When tetragonal pentamolybdenum trisilicide is calculated with DFT (r2SCAN), the phonon cutoff frequency is 483 cm⁻¹, the average phonon frequency ⟨ω⟩ is 246 cm⁻¹, the Debye temp. (from avg. phonon frequency) is 471 K, the width of the largest phonon bandgap is 0 cm⁻¹, the energy of zero-point lattice vibrations is 45.7 meV atom⁻¹ and the specific heat at constant volume at 298 K is 0.311 J/g·K. Experimentally, it has a Debye temperature of 521 K.
We ran SevenNet-0 (machine-learned potential) on MnFe2Al (I4/mmm, No. 139) and found that its average volume per atom is 11.5 Å^3/atom.